First-principles data

| formula | symmetry | functional | result |
|---|---|---|---|
| PtLa2SrO6 | P21/c | r2SCAN meta-GGA | energy spacing of the two uppermost valence bands 0.00 eV |
| MgMn5CrP6O24 | P1 | r2SCAN+U | magnitude of the Cr quadrupole coupling constant 7.84 MHz; position of the highest-frequency peak in the chromium NQR spectrum 4.39 MHz |